Computed values

| formula | symmetry | case | functional | remark | result |
|---|---|---|---|---|---|
| TaCr3Ga2C2 | P3m1 | - | r2SCAN+SOC | - | MAE per unit volume -1.41 MJ/m³; magnetocrystalline energy -0.29 meV per magnetic atom; spin-only saturation magnetization μ₀M_s 0.17 T |
| RuBr₃ | P6₃/mcm | - | r2SCAN+rVV10 | - | reflectivity for light of wavelength 450 nm 31 %; reflectivity for light of wavelength 550 nm 27 %; reflectivity for light of wavelength 633 nm 25 %; reflectivity for light of wavelength 650 nm 24 % |
| CuHg₂Be₂InTe₆ | C2 | - | HSE06 with spin-orbit coupling | - | HSE06 direct–fundamental gap difference including SOC 0.00 eV; SOC-induced band gap narrowing (HSE06) 0.27 eV |
| Rh₃Bi₂S₂ | R3̄m | - | r²SCAN | - | Rh 4d projected DOS at the Fermi level (states/eV per Rh atom) 0.71; Bi 6s projected DOS at the Fermi level (states/eV per Bi atom) 0.071; Bi 6p projected DOS at the Fermi level (states/eV per Bi atom) 0.20; S 3p projected DOS at the Fermi level (states/eV per S atom) 0.20 |
| Ba₂Ni | R3̄m | - | r2SCAN+rVV10 | - | density of states within about 0.4 eV of the Fermi energy 0.640 states/eV per atom |
| Rb3NbO4 | I-42m | +4.5% biaxial strain in the (100) plane | vdW-DF-C09 | doubtful | hole conductivity effective mass (directional harmonic mean) 3.572 m_e |
| Sc₆TaNbO₂ | Fm3̄m | - | r2SCAN+rVV10 | - | density of states within about 0.2 eV of the Fermi energy 1.237 states/eV per atom |
| BaAmVO4 | I4mm | - | HSE06 | - | maximum absolute local magnetic moment on Am (atomic-sphere integration) 5.55 μB; maximum absolute local magnetic moment on V (atomic-sphere integration) 1.46 μB |